r2SCAN predicts that the (20-1) surface of monoclinic GaAlO3 [C2/m] (ending in Ga over O) has a theoretical electronic band gap of the surface of 3.52 eV.
r2SCAN+rVV10 gives the (40-1) surface of AgCuZrTe3 [C2/m] (ending in Te over Cu and Te) a theoretical electronic band gap of the surface of 0.38 eV.
r2SCAN+U predicts that ZnCrF<sub>6</sub>(0001) [R-3] (half a plane of Zn termination above 3 F) has a theoretical electronic band gap of the surface of 0.41 eV.
r2SCAN+rVV10 predicts that cadmium sulfide(21-30) [P6<sub>3</sub>mc] (CdS termination above CdS) has a theoretical electronic band gap of the surface of 0.51 eV.
r2SCAN predicts that Na<sub>2</sub>LiGaAs<sub>2</sub>(130) [Cmce] (Na termination above As, Na, LiGa, As, Na and As) has a theoretical electronic band gap of the surface of 1.16 eV.
r2SCAN gives MnPt<sub>3</sub>O<sub>6</sub>(100) [Cmmm] (half a plane of Pt termination above 2 O) a theoretical electronic band gap of the surface of 0.30 eV.
r2SCAN predicts that LiGdCl<sub>4</sub>(112) [I4<sub>1</sub>/a] (half a plane of Cl termination above Cl, half a plane of Cl and Cl) has a theoretical electronic band gap of the surface of 3.07 eV.
r2SCAN predicts that LaMg<sub>2</sub>NbN<sub>4</sub>(010) [Pmn2<sub>1</sub>] (Mg<sub>2</sub>N<sub>2</sub> termination above N) has a theoretical electronic band gap of the surface of 2.25 eV.
r2SCAN gives TlBe<sub>2</sub>(BO<sub>3</sub>)F<sub>2</sub>(10-14) [R32] (O termination above Be) a theoretical electronic band gap of the surface of 4.42 eV.
r2SCAN gives NaNdS<sub>2</sub>(0001) [R-3m] (half a plane of Na termination above S) (remark: 4f levels left out) a theoretical electronic band gap of the surface of 2.53 eV.
r2SCAN+rVV10 predicts that Ag<sub>2</sub>TeS<sub>3</sub>(100) [Cmc2<sub>1</sub>] (S termination above Ag) has a theoretical electronic band gap of the surface of 1.63 eV.
r2SCAN predicts that a (110)-oriented surface of moganite (silica) [C2/c] (Si termination above O) has a theoretical electronic band gap of the surface of 3.10 eV.
r2SCAN+rVV10 predicts that the (100) surface of SnGeTe2 [Pnma] (ending in 2 Te over Sn) has a theoretical electronic band gap of the surface of 0.30 eV.
r2SCAN+U gives Ga<sub>2</sub>CrMoO<sub>6</sub>(100) [C2/c] (Ga termination above O) a theoretical electronic band gap of the surface of 1.73 eV.